{"formula": "tetragonal Pd₄Zn₂GaSn", "sg": "P4/mmm", "xc": "r2SCAN", "unit-cell volume [Å³]": 120.5, "number of atoms in the cell": 8, "volume per atom [Å³]": 15.06}
{"formula": "rhombohedral Li₄Sn₃S₈", "sg": "R3̄m", "xc": "r2SCAN", "unit-cell volume (hexagonal axes, 45 atoms) [Å³]": 914.4}
{"formula": "orthorhombic Ca₂PdCd", "sg": "Amm2", "xc": "PBE", "unit-cell volume [Å³]": 216.5, "number of formula units Z": 2}
{"formula": "monoclinic C₈H₆Se₂", "sg": "P2₁/c", "xc": "r2SCAN+D3(BJ)-ATM", "unit-cell volume (32 atoms) [Å³]": 389.8, "volume per atom [Å³]": 12.18}
{"formula": "trigonal NiPt₂Al₃", "sg": "P3̄m1", "xc": "r2SCAN", "unit-cell volume (Z = 1) [Å³]": 81.72, "volume per atom [Å³]": 13.62}
{"formula": "trigonal K₂CdSnBi₂", "sg": "P3m1", "xc": "HISS", "unit-cell volume (6 atoms) [Å³]": 243.9}
{"formula": "tetragonal Mn₂Ni", "sg": "P4/nmm", "xc": "optB86b-vdW", "unit-cell volume [Å³]": 63.34, "number of atoms in the cell": 6, "volume per atom [Å³]": 10.56}
{"formula": "orthorhombic InAl₄P₅", "sg": "Imm2", "xc": "r2SCAN", "unit-cell volume [Å³]": 429.4, "number of atoms in the cell": 20, "volume per atom [Å³]": 21.47}
{"formula": "B2 RhAl", "sg": "Pm3̄m", "xc": "PBE", "unit-cell volume [Å³]": 27.23, "number of atoms in the cell": 2, "volume per atom [Å³]": 13.61}
{"formula": "NiCuAl2", "sg": "P4/mmm", "xc": "LDA", "unit-cell volume [Å³]": 47.60, "number of formula units Z": 1}
{"formula": "rhombohedral AuAl", "sg": "R3̄m", "xc": "r2SCAN", "unit-cell volume (hexagonal axes) [Å³]": 100.7, "number of atoms in the cell": 6, "volume per atom [Å³]": 16.79}
{"formula": "trigonal ScAgTe₂", "sg": "P3̄m1", "xc": "HSE06", "unit-cell volume [Å³]": 106.1, "number of atoms in the cell": 4, "volume per atom [Å³]": 26.52}